DFT-r2SCAN predicts that AlCu2Y (space group Fm-3m, #225) has a density of 6.09 g/cm³, an energy above competing phases of 53 meV/atom, a cohesive energy of 4.23 eV/atom and a states at Fermi level of 0.34 per eV per atom.

r2SCAN+rVV10 gives BeCs2GeSe4 (space group Fddd, #70) a density of 4.31 g/cm³ and a cohesive energy of 3.57 eV/atom.